Compound	Space group	Theory	Result
O<sub>8</sub>SnZr<sub>3</sub>	Pm-3m	rigid-ion Morse (force field)	unit cell volume (Z = 1) 131.7 Å³
Th2S3	Pnma	OFR2	unit cell volume (Z = 4) 455.6 Å³